According to r2SCAN+rVV10 with HSE06 band edges, hydrogen in an interstitial position in Ga2S2Te (Cc) has a (1+/1−) CTL above the VBM of 1.55 eV and a (1+/1−) CTL below the CBM of 0.98 eV.
According to r2SCAN+rVV10 with HSE06 band edges, hydrogen in an interstitial position in Ag2In2STe3 (C2) (under the most favorable growth conditions for the defect) (remark: further charges may be stable) has a formation energy with the Fermi level at midgap of 1.33 eV.
At the LDA level, Sc2Se2Te (Immm) (remark: doubtful: the gap is so narrow that the bands may be inverted) shows a conduction-band effective mass of 0.38 m_0.
According to r2SCAN, K3O6OsSr2 (C2/m) has a ⟨q_Bader⟩(K) of 0.81 e, a ⟨q_Bader⟩(Sr) of 1.56 e, a ⟨q_Bader⟩(Os) of 2.23 e and a ⟨q_Bader⟩(O) of -1.30 e.
According to r2SCAN, K2YNpO6 (Fm-3m) has a ⟨V_Bader⟩(K) of 18.3 Å^3, a ⟨V_Bader⟩(Y) of 12.4 Å^3, a ⟨V_Bader⟩(Np) of 13.0 Å^3 and a ⟨V_Bader⟩(O) of 15.4 Å^3.
At the r2SCAN+rVV10 level, C3H5N3S (P21/c) shows a conduction-band effective mass of 4.80 m_0.
At the r2SCAN+rVV10 level, C30H30Fe2N6O11 (C2) shows a formation energy of -0.3 eV per atom.
At the r2SCAN level, lithium zinc orthophosphate (I-4) (+1% [100] uniaxial strain) shows a static dielectric constant ε_0 of 6.
According to r2SCAN, AlV6W (Pm-3) has a smallest vanadium–vanadium separation d_min of 2.38 Å, a nearest-neighbour V–W distance of 2.68 Å and a nearest-neighbour V–Al distance of 2.69 Å.
At the r2SCAN+rVV10 level, C8H10Cl2O2Ru (P-1) shows an E_above_hull of 176 meV/atom, a cohesive energy of 4.65 eV per atom and a ρ_calc of 2.25 g/cc.
According to r2SCAN+rVV10, Na2NpScTe4 (P2/m) has a computed lowest direct bandgap of 0.80 eV.
At the HISS level, Cd5SnS4Se2 (P-3m1) (on the lattice of Pb5SnS4Se2) shows a computed band gap E_g of 0.9 eV.
According to r2SCAN+rVV10 shifted to the HSE06 gap, Eu2GeSe4 (P21/m) has a long-wavelength refractive index of 2.70, an ε_inf of 7.28, a refractive index at 589 nm of 2.43, a Δn(λ → ∞) of 0.265, a 589 nm birefringence of 0.452 and a direct absorption onset at α = 1 μm⁻¹ of 1.65 eV.
At the r2SCAN level, Mo3W5 (P-4m2) shows an a of 5.052 Å, a lattice constant c of 5.028 Å, a ρ_calc of 15.62 g/cc and an avg. NN distance r_NN of 2.594 Å.
According to r2SCAN+rVV10, CuGeInSe4 (I-4) (300 K) has a phonon frequency below which 50% of the heat is carried for a grain size of 100 nm of 40 cm⁻¹ and a phonon frequency below which 90% of the heat is carried for a grain size of 100 nm of 70 cm⁻¹.
At the rVV10 level, C4H11NO2 (P21/c) shows a harmonic mean of the directional hole effective masses of 1.883 m_0.
At the r2SCAN + SOC level, AgCuGeSe3 (Cc) (remark: The undoped crystal's own electrons and holes change the coefficient by 10 μV/K or more up to 10¹⁹ per cm³ at 300 K, up to 10²⁰ at 600 K and up to 10²⁰ at 900 K, and the second set's often at heavier doping and lower temperature too. Those values, of which some even have their sign reversed, hang on the gap, and on giving electrons and holes the same relaxation time. r2SCAN usually makes a gap too narrow. HSE06 gives these bands a gap of 0.41 eV) shows an undoped Seebeck coefficient along the third-best conducting direction at room temperature of -137 μV/K, an undoped Seebeck coefficient along the third-best conducting direction at 600 K of -88 μV/K and an undoped Seebeck coefficient along the third-best conducting direction at 900 K of -64 μV/K.
At the r2SCAN level, FeMn2Pt (I-4m2) shows a ⟨q_Bader⟩(Mn) of 0.60 e, a ⟨q_Bader⟩(Fe) of 0.25 e and a ⟨q_Bader⟩(Pt) of -1.46 e.
At the r2SCAN level, TiPdPt2 (P4/mmm) shows a bulk modulus of 239 GPa.
At the r2SCAN with HSE06 band edges level, an indium vacancy defect in hexagonal yttrium indate (P6_3cm) (under the most favorable growth conditions for the defect) shows a formation energy with the Fermi level at midgap of 4.87 eV.
According to HSE06, the (210) surface plane of pyrite-type zinc diselenide (a half-occupied layer of Zn termination above Se, from the bulk band edges) has a surface electron affinity of 4.0 eV.
At the HSE06 level, Pb5S4Te (R-3m) (+2% biaxial strain in the (11-20) plane, other dimensions held) (remark: without LO-TO splitting) shows a highest optical phonon frequency at Γ of 222 cm⁻¹.
According to r2SCAN, the (010) surface plane of Li5P3V (Imm2) has a surface energy per unit area of 0.5 J m⁻².
According to r2SCAN, MgO4Ta2 (Pnnm) has a shear elastic modulus of 131 GPa and a Young's modulus of 320 GPa.
According to r2SCAN, the (211) surface plane of Ag3Ge3P6Sn2 (I-43m) (Ag termination above 2 Sn) has a vacuum work function of 5.1 eV.
At the HSE06 level, ScSe2 (C2/m) shows a computed lowest direct bandgap of 2.03 eV and a computed E_gap with SO coupling of 1.91 eV.
At the r2SCAN level, Ga2TiV (P4/mmm) shows a ⟨V_Bader⟩(Ti) of 11.8 Å^3, a ⟨V_Bader⟩(V) of 12.2 Å^3 and a ⟨V_Bader⟩(Ga) of 17.7 Å^3.
According to r2SCAN, AsP2Sr2Zn2 (C2/m) has an effective mass of electrons along the crystallographic b axis of 0.24 m_0, a conduction-band effective mass at 18° from the normal to the (001) plane of 0.47 m_0 and an electron effective mass at 18° from the a axis of 2.2 m_0.
According to r2SCAN, K4O4Ru (I4/m) has an E_above_hull of 0.0 meV/atom, a cohesive energy of 3.76 eV per atom and a ρ_calc of 3.28 g/cc.
According to r2SCAN, CuNi (P-6m2) has a density of states within about 0.2 eV of the Fermi energy of 0.821 states/eV per atom, an average electron speed at the Fermi level of 3.621 10⁵ m/s, an intraband plasma frequency ω_p (isotropic average) of 5.634 eV, a bare in-plane plasma frequency ω_p,ab of 5.987 eV, a c-axis Drude plasma frequency of 4.851 eV and an orientationally averaged ρλ figure of merit of 6.686 10⁻¹⁶ Ω m².
At the r2SCAN level, MoV8 (I4/mmm) shows a ρ_calc of 6.82 g/cc.
According to r2SCAN, AuC2Nb4Se (P-6m2) has a bare plasma frequency ω_pl of 3.44 eV, a root mean square (RMS) electron velocity on the Fermi surface of 3.72 ×10⁵ m/s, a ρ_0λ product of 18.0 ×10⁻¹⁶ Ω m², a smallest intraband plasma frequency of 2.44 eV, a maximum Drude plasma frequency of 3.85 eV and a resistivity scaling figure of merit ρλ for the best axis of 14.4 ×10⁻¹⁶ Ω m².